Computed values

CaV2O5 in Pmmn, temperature: 300 by Boltzmann equation in PET-OMat, on a structure that the potential relaxed and DFT didn't -> MLIP-BTE fraction of phonon thermal conductivity arising from intermode tunneling at 300 K 7.61 %, Γ_4ph/Γ_total of heat-carrying modes (300 K, BTE, ML potential) 9.8 %, phonon MFP at 50% of cumulative κL at 300 K from the Boltzmann transport equation with an MLIP 7.0 nm, κ_lat (a axis, 300 K, MLIP-BTE) 4.10 W m-1 K-1, MLIP-based phonon thermal conductivity in the b direction at 300 K from Boltzmann transport theory 4.99 W m-1 K-1, c-axis phonon thermal conductivity κph at T = 300 K (Boltzmann transport equation, MLFF) 2.68 W m-1 K-1